DFT results

r2SCAN run on PdYLa in #14 finished: computed band gap = 0.00 eV
HSE06 run on Ir₂Y₅LaO₁₄ in #12 finished: maximum local spin moment = 1.112 μB